Simulation summary

r2SCAN+rVV10 predicts that C₁₇H₁₃N₃OS (P2₁/m) has an average electron effective mass of 7.80 mₑ.
HSE06 gives BiGaS₃ (P2₁/m) an average electron effective mass of 0.42 mₑ.
r2SCAN predicts that Be4Se3O (P-43m) has an average electron effective mass of 0.39 mₑ.
r2SCAN+U predicts that Fe₅W(PO₄)₆ (P1) has an average electron effective mass of 32.00 mₑ.
r2SCAN gives Ce₃FeInS₇ (P6₃) an average electron effective mass of 7.30 mₑ.
r2SCAN+rVV10 gives Na4EuSi2Se6 (C2) an average electron effective mass of 0.67 mₑ.
r2SCAN+U predicts that CrV₃Sb₂(PO₄)₆ (P1) has an average electron effective mass of 45.00 mₑ.
r2SCAN gives LiLaTh2N4 (Cmcm) an average electron effective mass of 0.80 mₑ.
r2SCAN predicts that AgPtGaO₄ (Imma) has an average electron effective mass of 0.56 mₑ.
HLE17 predicts that SrPbTeO₆ (P312) has an average electron effective mass of 0.57 mₑ.
r2SCAN+D3(BJ) predicts that C₂Br₆Se (P2₁/m) (at 3 GPa) (remark: doubtful) has an average electron effective mass of 1.04 mₑ.
r2SCAN predicts that CaBe₂As₂ (P3̄m1) has an average electron effective mass of 0.42 mₑ.
mTASK gives CH₆BF₄N₃ (R3m) (at 2 GPa) an average electron effective mass of 2.99 mₑ.
r2SCAN gives TiPdPb (F4̄3m) an average electron effective mass of 1.00 mₑ.
WC gives LiTiNO (P6̄m2) (remark: doubtful) an average electron effective mass of 0.72 mₑ.
r2SCAN+rVV10 gives C13H11NS2 (P-1) an average electron effective mass of 5.40 mₑ.
r2SCAN+rVV10 predicts that Ba2AlTiTe5 (Cmc21) has an average electron effective mass of 14.00 mₑ.
r2SCAN+rVV10 gives PtI₃ (C2/c) an average electron effective mass of 0.41 mₑ.
HSE06 gives NaLiSrSiO₄ (I4̄) an average electron effective mass of 0.45 mₑ.
r2SCAN+D3(BJ) predicts that WMoAs2Br2 (P3m1) has an average electron effective mass of 0.50 mₑ.
PBEsol gives Cs₂NaScCl₆ double perovskite (-1% biaxial strain in the (001) plane) (remark: doubtful: the result may have an error that comes from the set-up or the analysis) an average electron effective mass of 2.62 mₑ.
r2SCAN+rVV10 gives CaSn₂S₅ (P1̄) an average electron effective mass of 0.35 mₑ.
GLLB-SC gives Hg₃Be₅S₇Se (P3m1) an average electron effective mass of 0.31 mₑ.
r2SCAN+rVV10 gives Cr2(NH3)6(NH2)3I3 (P63/mmc) an average electron effective mass of 4.80 mₑ.
r2SCAN gives LaSeF (P-6m2) an average electron effective mass of 0.42 mₑ.
SCAN predicts that LiNbO3-type MgTiO3 (R3c) (remark: doubtful) has an average electron effective mass of 1.86 mₑ.
r2SCAN+rVV10 gives CsInGeCl₆ (P312) an average electron effective mass of 1.20 mₑ.
r2SCAN+U gives SrV(BO₃)₂ (P1̄) an average electron effective mass of 4.70 mₑ.
r2SCAN+rVV10 predicts that C₉H₁₁N₃O₂S (P1̄) has an average electron effective mass of 2.10 mₑ.
r2SCAN+rVV10 predicts that Ba₅Bi₂O₂ (P4/mmm) has an average electron effective mass of 0.26 mₑ.
r2SCAN gives MgLi2SiS4 (I-42m) an average electron effective mass of 0.52 mₑ.
PBEsol gives ordered NaIn₀.₅Ga₀.₅S₂ (I4̄2m) an average electron effective mass of 0.23 mₑ.